Pt9GaSn2 (P4/mmm) was studied in DFT-r2SCAN, where its bare plasma frequency ωpl equals 2.34 eV, its rms band velocity at the Fermi level equals 2.85 ×10⁵ m/s, its bulk resistivity × electron mean free path equals 27.7 ×10⁻¹⁶ Ω m², its smallest intraband plasma frequency equals 2.12 eV, its Drude plasma energy (maximum over directions) equals 2.45 eV and its ρλ product along the best axis equals 25.8 ×10⁻¹⁶ Ω m².